According to DFT (r2SCAN), Rh$_2$ZrSr (P4/mmm, no. 123) has a reflectance (450 nm) of 41 %, a reflectance (550 nm) of 44 %, a reflectance (633 nm) of 50 % and a reflectance (650 nm) of 51 %.

According to DFT (r2SCAN), CoCrB$_3$ (Cmcm, no. 63) has a nearest neighbours (B–B) of 1.72 Å, a nearest neighbours (Co–B) of 2.03 Å and a nearest neighbours (Cr–B) of 2.27 Å.

According to r2SCAN+U, Ba2Co(SeO3)2Cl2 (Pnnm) has a gap slope with pressure of -12.3 meV/GPa, a theoretical gap slope with log volume of 0.65 eV, a theoretical least direct gap slope with log volume of 0.39 eV, a log moment slope with log volume of -0.01 and a hydrostatic bulk modulus of 53.3 GPa.

At the r2SCAN+rVV10 level, C2H5LiO2 (Pbca) shows a mean Bader charge (Li) of 0.89 e, a mean Bader charge (H) of 0.12 e, a mean Bader charge (C) of 0.54 e and a mean Bader charge (O) of -1.29 e.

At the hybrid DFT (HSE06) level, an oxygen divacancy (V$_\text{O}$–V$_\text{O}$) in rutile titanium(IV) oxide (P4$_2$/mnm, no. 136) (remark: sensitive to the host's soft mode) shows a binding energy (positive if they attract) (v_O(0) + v_O(0) → v_O–v_O(0)) of -0.08 eV.

According to r2SCAN+rVV10, Fm-3m Pt(111) on P63/mmc Ti3AlC2(0001) has a work of separation of 6.09 J/m², a shortest distance across of 2.48 Å and a contact potential of 0.99 eV.

According to PBEsol+DMFT, MnP-type vanadium(II) sulfide has a largest lasting moment of a d shell in the paramagnet of 0.394 μB, a largest instantaneous moment of a d shell of 1.883 μB and a mass enhancement of the quasiparticles of 1.484.

According to r2SCAN+rVV10, AuCuRb$_2$Br$_6$ (I4/mmm, no. 139) has a theoretical least direct gap with spin-orbit coupling of 0.37 eV.

According to r2SCAN+rVV10, Mn$_3$Rb$_2$S$_4$ (Ibam, no. 72) has a density of 3.56 g/cm³, an energy above competing phases of -80 meV/atom and a cohesive energy of 4.02 eV/atom. When Mn3Rb2S4 (Ibam) is measured, the density is 3.42 g/cm³ (orthorhombic, Cs2Mn3S4 type, single crystal, X-ray).

According to r2SCAN+rVV10, NbTa$_2$Te$_6$ (C2/m, no. 12) has a mean interband ε2 from 800 to 2500 nm of 14.

At the hybrid DFT (HSE06) level, PtGeS (Pca2$_1$, no. 29) shows a mean electron mass of 0.23 m_e.

At the GFN1-xTB (tight binding) level, Ti-site In in corundum-type dititanium trioxide (on 1 of 16 sublattice sites) shows a density of states within about 0.4 eV of the Fermi level of 1.349 states/eV per atom.

At the DFT (r2SCAN) level, Rh$_4$Hf$_2$MgLi (R-3m, no. 166) shows an interband ε2 (3 eV) of 11 and an interband ε2 (5 eV) of 12.

At the DFT (r2SCAN) level, AuCo$_2$Ti (P4/mmm, no. 123) shows a magnetisation of 0.23 T and a spin polarisation at Fermi level of -33 %.

At the DFT (r2SCAN) level, Rh$_2$Zr (P6$_3$/mmc, no. 194) shows a wavelength (dip in reflectance) of 400 nm and a reflectance (dip in reflectance) of 52 %.

At the r2SCAN+rVV10 level, ordered CsTe$_{0.5}$Se$_{1.5}$(102) surface (P2$_1$/c, no. 14) shows a surface energy of 0.19 J/m2.

According to r2SCAN with hybrid band edges, 4H-SiC covered by a-Sc$_{0.9}$Zr$_{0.1}$O$_{1.55}$ (remark: a learned potential made the glass) has a hole barrier of 1.978 eV.

According to DFT (r2SCAN), Cu$_4$Pt$_7$Rh (P-3m1, no. 164) has a plasma frequency of 6.58 eV, a rms Fermi velocity of 5.03 ×10⁵ m/s, a resistivity times mean free path of 6.82 ×10⁻¹⁶ Ω m², a lowest plasma frequency of 4.32 eV, a highest plasma frequency of 7.46 eV and a resistivity times mean free path along best axis of 5.36 ×10⁻¹⁶ Ω m².

At the DFT (r2SCAN) level, ScTlSiS$_4$ (P2$_1$/m, no. 11) shows a distance to the next valence band of 0.13 eV.

According to GW (G0W0@r2SCAN), MgAgAs-type PtErSb has a quasiparticle weight at valence top of 0.76 and a quasiparticle weight at conduction bottom of 0.77.

At the DFT (r2SCAN) level, Ta2NiAl3 (R-3m) shows a states at Fermi level with spin-orbit coupling of 0.48 per eV per atom and a cohesive energy with spin-orbit coupling of 5.58 eV/atom.

At the DFT (r2SCAN) level, GaTa$_2$C MAX phase (P6$_3$/mmc, no. 194) shows a states at Fermi level with spin-orbit coupling of 0.41 per eV per atom.

At the DFT (r2SCAN) level, ScYAs$_2$ (R-3m, no. 166) shows a states at the Fermi level per eV per atom of its element (Y 4d) of 0.11, a states at the Fermi level per eV per atom of its element (Sc 3d) of 0.11, a states at the Fermi level per eV per atom of its element (As 4s) of 0.00 and a states at the Fermi level per eV per atom of its element (As 4p) of 0.075.

According to DFT (r2SCAN), In$_3$RuY$_3$Si$_2$ (P-62m, no. 189) has a states at the Fermi level of 0.32 per eV per atom.

According to DFT (r2SCAN), Ga$_4$RhBa (Pmma, no. 51) has an interband ε2 (0.5 eV) of 38, an interband ε2 (0.75 eV) of 31, an interband ε2 (1 eV) of 28, an interband ε2 (1.25 eV) of 25, an interband ε2 (1.5 eV) of 19 and an interband ε2 (2 eV) of 18.

At the hybrid DFT (HSE06) level, Rh$_3$PbK$_3$O$_8$ (R-3m, no. 166) shows a theoretical band gap of 2.55 eV.

According to DFT (r2SCAN), aluminogermanate sodalite Al$_3$Na$_4$Ge$_3$O$_{12}$Br has a largest shear thickness coupling k2 of 3.5 %, a largest clamped film e31f of 0.23 C/m² and a largest harvesting figure of 1.2 GPa.

According to DFT (r2SCAN), FeMnTi$_6$ (I4/mmm, no. 139) has an electrons per atom (filled shells, Ti 3d) of 3.0, a band centre from the Fermi level (filled shells, Ti 3d) of -1.47 eV, an electrons per atom (filled shells, Mn 3d) of 6.1, a band centre from the Fermi level (filled shells, Mn 3d) of -1.49 eV, an electrons per atom (filled shells, Fe 3d) of 7.0 and a band centre from the Fermi level (filled shells, Fe 3d) of -1.91 eV.

According to r2SCAN+rVV10, HfY$_2$Rb$_2$Se$_6$ (C2/m, no. 12) has an energy above hull of 3 meV/atom, a cohesive energy of 4.93 eV/atom, a density of 4.86 g/cm³ and a formation energy with spin-orbit coupling of -1.902 eV/atom.

According to DFT (r2SCAN), Ir$_4$RhFe (Pmmm, no. 47) has a mean interband ε2 from 800 to 2500 nm of 97.

At the DFT (r2SCAN) level, FeMn$_2$Ba$_3$O$_9$ (P3m1, no. 156) (under biaxial strain of +1.5% in the (0001) plane) shows a lattice constant a of 5.647 Å, a lattice constant c of 6.814 Å, a density of 6.369 g/cm³, a mean distance to the nearest neighbour of 2.050 Å, a shortest distance from Fe to its first shell of neighbours of 1.897 Å and a longest distance from Fe to its first shell of neighbours of 2.177 Å.

At the DFT (r2SCAN) level, FeMn$_5$ (Cm, no. 8) (under biaxial strain of +1.6% in the (100) plane) shows an energy relative to the unstrained cell of 8.617 meV/atom.